{"compound": "orthorhombic Pd3Sc2Si5", "space_group": "Ibam, orthorhombic", "method": "r2SCAN meta-GGA", "permittivity at 633 nm (ε1)": 1.5, "permittivity at 633 nm (ε2)": 21}
{"compound": "monoclinic CuPt2Mg8", "space_group": "C2/m, monoclinic", "method": "r2SCAN meta-GGA", "resistivity times mean free path along worst axis [×10⁻¹⁶ Ω m²]": 15.3}
{"compound": "tetragonal Ga2YSb", "space_group": "P4/mmm, tetragonal", "method": "r2SCAN meta-GGA", "colour CIELAB (L*)": 88, "colour CIELAB (a*)": -1, "colour CIELAB (b*)": 3, "colour CIELAB (C*)": 3}
{"compound": "monoclinic C6H4N2O", "space_group": "P21/c, monoclinic", "method": "r2SCAN+rVV10", "electron density of states mass [m_e]": 11, "effective density of conduction states at 300 K [per cm³]": 9.5e+20, "distance to the next conduction band [eV]": 0.00, "hole mass [m_e]": 4.4, "hole density of states mass [m_e]": 5.9, "effective density of valence states at 300 K [per cm³]": 3.6e+20}